compound & symmetry & functional & result \\
\hline
CsBeB3N4 & P63/mmc & r2SCAN meta-GGA & unit-cell volume (Z = 2) 277.2 Å³ \\
ZnLi6GeSi2Te2Se8 & P2_1 & r2SCAN+rVV10 & unit-cell volume 965.2 Å³; number of atoms in the cell 40; volume per atom 24.13 Å³ \\
Al3CuIr2Y3 & P-62m & DFT (PBEsol) & unit-cell volume 166.2 Å³; number of formula units Z 1 \\
Nb4TaC4 & I4/m & r2SCAN meta-GGA & unit-cell volume (Z = 2) 221.2 Å³ \\
laitakarite (Bi4Se3) & R-3m & vdW-DF-cx & unit-cell volume (hexagonal axes) 626.6 Å³; number of formula units Z 3 \\
Sc5Zn2Sb & I4/mcm & r2SCAN meta-GGA & unit-cell volume 677.4 Å³; number of atoms in the cell 32 \\
Ga3Zn3Ag2 & R32 & DFT (PBEsol) & unit-cell volume (hexagonal axes, Z = 3) 379.1 Å³ \\
Na2SO3 & P-3 & r2SCAN meta-GGA & unit-cell volume 155.6 Å³; number of atoms in the cell 12 \\
CdCl2 & P42/mnm & r2SCAN meta-GGA & unit-cell volume 152.8 Å³; number of formula units Z 2 \\
PtCu3 & Pm-3m & PET-OMat-S (machine-learned potential) & unit-cell volume (Z = 1) 51.35 Å³ \\
Lu2La2Ge2O & I4/mmm & HSE06 hybrid DFT & unit-cell volume 329.5 Å³; number of atoms in the cell 14; volume per atom 23.53 Å³ \\
TiSe (titanium monoselenide) & Pnma & DFT (PBEsol) & unit-cell volume (Z = 4) 134.4 Å³ \\
MoNi5 & P-62m & PET-OMat-S (machine-learned potential) & unit-cell volume 68.83 Å³; number of formula units Z 1 \\
Cu2NiLaSr & Cmcm & r2SCAN meta-GGA & unit-cell volume (20 atoms) 446.0 Å³ \\
FeMg3S8 & R-3 & PET-OMat-S (machine-learned potential) & unit-cell volume (hexagonal axes, Z = 3) 626.4 Å³ \\
NaZnHf2F11 & C2/m & r2SCAN meta-GGA & unit-cell volume (30 atoms) 420.6 Å³ \\
CSi3O8 & C2/m & MACE-MPA-0 (machine-learned potential) & unit-cell volume (Z = 2) 195.0 Å³ \\
KO (potassium peroxide) & P6_3/mmc & rev-vdW-DF2 & unit-cell volume (8 atoms) 142.9 Å³ \\
AlSeI & C2/m & DFT-LDA & unit-cell volume 363.2 Å³; number of formula units Z 4; volume per atom 30.27 Å³ \\
Hf2YbSrO6 & Pmc2_1 & r2SCAN meta-GGA & unit-cell volume (20 atoms) 263.8 Å³ \\
Nb3Ni & Pm-3n & HSE06 hybrid DFT & unit-cell volume (8 atoms) 129.1 Å³ \\
Ga4Cu3PdY2 & P-4m2 & r2SCAN meta-GGA & unit-cell volume (Z = 1) 171.3 Å³ \\
Ba6Se5S & C2/m & r2SCAN+rVV10 & unit-cell volume 851.8 Å³; number of atoms in the cell 24 \\
Ba6Te3SI2 & C2/m & r2SCAN+rVV10 & unit-cell volume 972.5 Å³; number of formula units Z 2 \\
TiSiO4 (titanium orthosilicate) & I-4m2 & r2SCAN meta-GGA & unit-cell volume 120.6 Å³; number of formula units Z 2 \\
Al6Co4RhAg & I4/mmm & HSE06 hybrid DFT & unit-cell volume 294.0 Å³; number of formula units Z 2; volume per atom 12.25 Å³ \\
TiCs2Cl4 & Cmcm & r2SCAN meta-GGA & unit-cell volume (Z = 4) 914.2 Å³; volume per atom 32.65 Å³ \\
Zn4HfSc & P4/mmm & DFT (PBEsol) & unit-cell volume 97.29 Å³; number of formula units Z 1 \\
AuSrSb & P6_3/mmc & DFT (PBEsol) & unit-cell volume (Z = 2) 164.0 Å³ \\
Ga5In2As7 & R3m & DFT (PBEsol) & unit-cell volume (hexagonal axes, Z = 3) 1017 Å³; volume per atom 24.22 Å³ \\
NbLi3S4 & P-43m & r2SCAN+rVV10 & unit-cell volume 215.3 Å³; number of formula units Z 1; volume per atom 26.91 Å³ \\
Cs4CdZnSi2 & C2/m & r2SCAN meta-GGA & unit-cell volume 635.4 Å³; number of formula units Z 2 \\